Q: What does r²SCAN give for intermetallic Pt$_5$In$_3$ (Pbam)?
A: The unit cell volume is 270.4 Å³ and the number of formula units Z is 2.

Q: What does HISS give for intermetallic SrZn$_5$ (F$\bar{4}$3m)?
A: The unit cell volume (Z = 4) is 466.0 Å³.

Task: estimate the r²SCAN result for Zn$_2$PtO$_4$ (zinc platinum oxide) (P1).
Answer: unit cell volume (Z = 8) 627.2 Å³

Q: What does r²SCAN give for pyrite-type PdSb$_2$?
A: The unit cell volume (12 atoms) is 277.8 Å³.

Task: estimate the r²SCAN result for Sr$_2$Pd$_6$GeBi (C2/m).
Answer: unit cell volume 446.4 Å³ and number of formula units Z 2

Task: estimate the GGA-PBEsol result for Ca$_4$N$_2$ClI (R$\bar{3}$m).
Answer: unit cell volume (hexagonal axes, 24 atoms) 485.5 Å³

Task: estimate the HSE result for Mn$_2$O(PO$_4$) (C2/c).
Answer: unit cell volume (Z = 4) 367.7 Å³

Task: estimate the r²SCAN+D3(BJ)-ATM result for intermetallic Ca$_2$ScCu$_9$ (C2/m).
Answer: unit cell volume 358.8 Å³ and number of formula units Z 2

Task: estimate the MACE-MPA-0 (machine-learned potential) result for intermetallic Au$_5$Pd$_2$Zn (I4/mmm).
Answer: unit cell volume (Z = 2) 270.2 Å³

Task: estimate the r²SCAN result for Sr2CaAu4Zn3 (P-4m2).
Answer: unit cell volume 231.5 Å³, number of atoms in the cell 10 and volume per atom 23.15 Å³

Q: What does GFN1-xTB (tight binding) give for Pt$_7$Sb (platinum antimonide) (Fm$\bar{3}$m)?
A: The unit cell volume is 506.5 Å³, the number of formula units Z is 4 and the volume per atom is 15.83 Å³.

Task: estimate the GGA-PBE result for intermetallic NbMo (Pm$\bar{3}$m).
Answer: unit cell volume 33.90 Å³ and number of formula units Z 1

Task: estimate the rev-vdW-DF2 result for PbGeAs4Te8 (Cm).
Answer: unit cell volume 816.9 Å³ and number of atoms in the cell 28

Q: What does r²SCAN give for intermetallic Mn$_4$Rh$_3$Pt (P4/mmm)?
A: The unit cell volume is 113.0 Å³, the number of atoms in the cell is 8 and the volume per atom is 14.12 Å³.

Task: estimate the MACE-MPA-0 (machine-learned potential) result for intermetallic TiAl (P$\bar{6}$m2).
Answer: unit cell volume (Z = 1) 32.95 Å³

Task: estimate the r²SCAN+rVV10 result for Gd$_6$BCl$_{12}$ (R$\bar{3}$).
Answer: unit cell volume (hexagonal axes) 1538 Å³ and number of atoms in the cell 57

Q: What does r²SCAN+rVV10 give for C$_6$H$_6$N$_2$O$_2$ (P2$_1$/c)?
A: The unit cell volume is 591.4 Å³, the number of atoms in the cell is 64 and the volume per atom is 9.240 Å³.

Q: What does r²SCAN+SOC give for HfAu4 (I4/m)?
A: The unit cell volume is 176.6 Å³, the number of atoms in the cell is 10 and the volume per atom is 17.66 Å³.

Q: What does GGA-PBEsol give for Zr$_3$TaC$_4$ (zirconium tantalum carbide) (Cmmm)?
A: The unit cell volume (16 atoms) is 195.3 Å³.

Task: estimate the r²SCAN result for Ni6Pd2Hg2Zn5Al2 (Cmmm).
Answer: unit cell volume (Z = 2) 453.2 Å³

Task: estimate the GGA-PBEsol result for Zn$_2$Al$_2$O$_5$ (zinc aluminum oxide) (P6$_3$/mmc).
Answer: unit cell volume 184.1 Å³, number of formula units Z 2 and volume per atom 10.23 Å³

Task: estimate the r²SCAN result for SnGe$_6$Se$_3$S$_2$Te$_2$ (Imm2).
Answer: unit cell volume 694.3 Å³, number of formula units Z 2 and volume per atom 24.80 Å³

Q: What does r²SCAN give for LaPd$_3$Te$_4$ (lanthanum palladium telluride) (Pm$\bar{3}$n)?
A: The unit cell volume (16 atoms) is 432.8 Å³ and the volume per atom is 27.05 Å³.

Q: What does HSE06+D3 give for Pb$_2$Bi$_2$SnTe$_2$Se$_2$S$_2$ (R$\bar{3}$m)?
A: The unit cell volume (hexagonal axes, Z = 3) is 918.7 Å³ and the volume per atom is 27.84 Å³.